Computed values

Ta2La2CaN6 [I4/mmm] by r2SCAN → net magnetic moment 0.00 μB per atom
(111)-oriented CuNaF3 surface [P21/c], outermost layer 2 F, subsurface F by r2SCAN → surface energy 0.37 J/m²
AlMoV2 [Ama2] by r2SCAN → volume 14.2 Å³ per atom
ZnPtNi14 [Amm2] by r2SCAN → field gradient Vzz (Zn) -2.77 ×10²¹ V/m², quadrupole coupling size (Zn) 8.16 MHz, highest NQR line (Zn) 2.43 MHz
Li2PdO2 [Immm], Mg on Li's site, in the growth that favours it most by r²SCAN with HSE06 band edges (remark: further charges may be stable) → formation energy with Fermi level at valence band top (charge +1) -0.07 eV, formation energy with Fermi level at valence band top (charge 0) 2.04 eV
(11-20)-oriented PtHo7I12 surface [R-3], outermost layer I, subsurface I by r²SCAN+rVV10 → surface energy 0.26 J/m²
VPd2 in contact with AlGaN2 (000-1) by r2SCAN → interface energy 1.32 J/m²
Ruddlesden–Popper Zr2Ba3O7, Nb substituting for Zr (Nb_Zr) by DD-RSH-CAM (remark: further charges may be stable) → transition level above valence band (+1/0) 4.41 eV, transition level below conduction band (+1/0) 1.52 eV, transition level above valence band (0/-1) 5.31 eV, transition level below conduction band (0/-1) 0.62 eV
Ir3Sc2Si4 [Cmce], 193Ir Mössbauer spectrum by r2SCAN → mean isomer shift against Ir metal 0.46 mm/s
In4IBr3 [Cmmm] by HSE06 → calculated least direct gap 1.38 eV, calculated band gap with spin-orbit coupling 1.33 eV, calculated least direct gap with spin-orbit coupling 1.33 eV
Au2AgMg2 [C2/m] by r2SCAN → electrons per atom (filled shells, Ag 4d) 9.9, band centre from the Fermi level (filled shells, Ag 4d) -5.34 eV, electrons per atom (filled shells, Au 5d) 9.8, band centre from the Fermi level (filled shells, Au 5d) -4.85 eV
AlGa2BN4 [P-42m], In substituting for B (In_B), 1 in 4 by HSE06 → substitution energy 1.40 eV
(20-1)-oriented Sr3Ge2N2 surface [P21/m], outermost layer Sr, subsurface Sr and Ge by r2SCAN → tensile surface stress averaged over directions 0.3 N/m
Rh2LiGe [Fm-3m] by r²SCAN+rVV10 → density of states within about 0.2 eV of the Fermi level 0.244 states/eV per atom, mean Fermi velocity 8.855 10⁵ m/s, Drude plasma energy (mean over directions) 6.352 eV, resistivity times mean free path, ρλ (mean over directions) 10.99 10⁻¹⁶ Ω m²
Rb2AgBr3Cl [Amm2] by PBEsol → volume 35.2 Å³ per atom
rosiaite (PbSb2O6), -4.5% biaxial strain in the (0001) plane, other dimensions held by r2SCAN → hole mass (harmonic mean over directions) 0.617 m_e, energy relative to the unstrained cell 75.36 meV/atom, mean in-plane stress, positive in tension -19.60 GPa